Simulation summary

According to r2SCAN+rVV10, BaPuCl4 (C2/c) has a net magnetization of 0.41 T.
At the r2SCAN+rVV10 level, C₁₈H₁₂F₄MnN₂O₆ (P1̄) shows a net magnetization of 0.14 T.